Simulation summary

NiAu8 [I4/mmm] by HSE03 => volume of the unit cell (Z = 2) 303.2 Å³, volume per atom 16.85 Å³
PdAu2Ga [Fmmm] by PET-OMat-S (machine-learned potential) => unit cell volume (32 atoms) 535.9 Å³, volume per atom 16.75 Å³